Simulation summary

DFT (PBE) predicts that Sn₂CoCsS₆ in P3̄1m, #162 has a unit-cell volume of 300.5 Å³ and a number of formula units Z of 1.

DFT (PBEsol) gives InZnEu in Imm2, #44 a unit-cell volume of 285.7 Å³, a number of formula units Z of 4 and a volume per atom of 23.81 Å³.

DFT (r2SCAN) predicts that SrCu4Ag in Cmmm has a conventional cell volume (12 atoms) of 201.5 Å³.

DFT (PBEsol) predicts that MoGeSi in P4/mmm has a cell volume (Z = 2) of 84.40 Å³ and a volume per atom of 14.07 Å³.

GFN1-xTB (tight binding) gives aluminum phosphide in P6₃/mmc, #194 (remark: doubtful: it relaxed to a cell whose proportions differ from the given one's by over 8%) a unit-cell volume (Z = 2) of 117.3 Å³.

hybrid DFT (HSE06) predicts that Ag₂GeSSe₂ in Cmc2₁, #36 has a unit-cell volume of 593.2 Å³ and a number of atoms in the cell of 24.

GFN1-xTB (tight binding) gives In₄P₃Sb in I4̄2m, #121 a unit cell volume of 450.1 Å³ and a number of formula units Z of 2.

PET-OMAD-S (machine-learned potential) predicts that scheelite-type AgTcO4 in I41/a has a unit cell volume of 314.8 Å³ and a number of formula units Z of 4.

DFT (PBEsol) predicts that MgCdBe2Te4 in P3m1 has a cell volume V (8 atoms) of 220.8 Å³ and a volume per atom of 27.61 Å³.

MACE-MPA-0 (machine-learned potential) predicts that IrCs₂Cl₄Br₂ in I4/mmm, #139 has a conventional cell volume (18 atoms) of 628.4 Å³.

DFT (r2SCAN) gives Ta2MoC3 in C2/m a unit cell volume of 262.1 Å³ and a number of atoms in the cell of 24.

HISS gives Be8Ta3Ti in Fmmm a unit cell volume of 538.8 Å³, a number of formula units Z of 4 and a volume per atom of 11.23 Å³.

PET-OMat-S (machine-learned potential) gives Zn₂Cu₃Mo in P4/mmm, #123 a volume of the conventional unit cell of 79.01 Å³ and a number of atoms in the cell of 6.

hybrid DFT (HSE06) predicts that InGa3N4 in Cm has a unit-cell volume of 197.4 Å³ and a number of formula units Z of 2.

DFT (PBE) gives cesium hexabromoselenate in Fm3̄m, #225 a unit cell volume of 1378 Å³ and a number of atoms in the cell of 36.

MACE-MPA-0 (machine-learned potential) predicts that ScY₂LaO₆ in P3m1, #156 has a unit cell volume of 138.7 Å³ and a number of formula units Z of 1.

PET-OMat-S (machine-learned potential) predicts that rock-salt scandium nitride in Fm3̄m, #225 has a volume of the unit cell of 92.23 Å³, a number of atoms in the cell of 8 and a volume per atom of 11.53 Å³.

MACE-MPA-0+D3(BJ) (machine-learned potential) predicts that AgNCO in Cmcm (remark: doubtful: it relaxed to a cell whose proportions differ from the given one's by over 8%) has a cell volume of 248.5 Å³ and a number of atoms in the cell of 16.

DFT (r2SCAN) gives SBN50 in P2/m, #10 a unit cell volume (18 atoms) of 245.1 Å³.

DFT (PBEsol) predicts that Sc₄PAsBi₂ in Imma, #74 has a volume of the unit cell of 719.0 Å³ and a number of atoms in the cell of 32.

DFT (r2SCAN) predicts that Cd₂Mg₂SSeTe₂ in Pmm2, #25 has a volume of the conventional unit cell of 238.4 Å³ and a number of formula units Z of 1.

DFT (PBE) predicts that AlInO₃ in R3m, #160 has a unit cell volume (hexagonal axes, Z = 3) of 168.6 Å³.

PET-OMat-S (machine-learned potential) gives rock-salt scandium phosphide in Fm3̄m, #225 a conventional cell volume of 150.6 Å³, a number of atoms in the cell of 8 and a volume per atom of 18.83 Å³.

DFT (r2SCAN) gives Pu₃Na₄AsS₈ in R3̄m, #166 a cell volume (hexagonal axes) of 1102 Å³ and a number of formula units Z of 3.

hybrid DFT (HSE06) predicts that AlAu₆La₂ in P3̄m1, #164 has a cell volume V (9 atoms) of 195.9 Å³.

r2SCAN+rVV10 gives ULa₃Cs₄Se₈ in R3̄m, #166 a cell volume V (hexagonal axes, Z = 3) of 1699 Å³ and a volume per atom of 35.39 Å³.

r2SCAN+rVV10 gives beryllium phosphide in Pmma, #51 a unit cell volume of 131.8 Å³, a number of atoms in the cell of 10 and a volume per atom of 13.18 Å³.

HSE06+D3 predicts that CsGaAl2As2Te2 in I-4m2 has a volume of the unit cell of 447.7 Å³ and a number of atoms in the cell of 16.

AM05 predicts that Ta3Sn in P4/mmm has a cell volume V (4 atoms) of 72.43 Å³.

PET-OMat-S (machine-learned potential) gives TiSnBa₂O₆ in P4/mmm, #123 a unit cell volume (Z = 1) of 139.1 Å³.

DFT (r2SCAN) gives VInF3 in C2/m a conventional cell volume (Z = 4) of 362.1 Å³.

HSE06+D3 gives In₂Zn₂S₅ in R3m, #160 a unit cell volume (hexagonal axes, 27 atoms) of 575.1 Å³ and a volume per atom of 21.30 Å³.